Calculated properties

Compound	Symmetry	Case	Functional	Result	experiment
TaWC₂	Pmm2	-	r²SCAN	density of states within about 0.2 eV of the Fermi level 0.596 states/eV per atom; mean Fermi velocity 3.720 10⁵ m/s; Drude plasma energy (mean over directions) 5.061 eV; resistivity times mean free path, ρλ (mean over directions) 8.540 10⁻¹⁶ Ω m²	-
Sb	C2/c	-	GGA-PBE	formation energy 0.09 eV per atom	Sb (amorphous, IV explosive): formation enthalpy 2.54 kcal/mol (298 K)
RuZrSb	F4̄3m	compare: mixture	LDA against the same mixture	energy in LDA above the mixture of its competing phases 81 meV per atom	-
BiSnSbTe₄	R3m	isolated sheet, 1 layer	rVV10	calculated smallest direct gap 0.855 eV	-
MnAgCl₃	R3̄	-	r2SCAN+U+rVV10	magnetic moment 0.00 μB per atom	-
Ti3N4	I4/mmm	-	r²SCAN	density 4.62 g/cm³; cohesive energy 6.25 eV/atom; states at Fermi level 0.21 per eV per atom	-
MoNbTaSi₆	P2	-	LDA	calculated band gap 0.00 eV	-
SnYLi	F4̄3m	-	r²SCAN	density 4.15 g/cm³; energy above competing phases 201 meV/atom; cohesive energy 3.55 eV/atom	-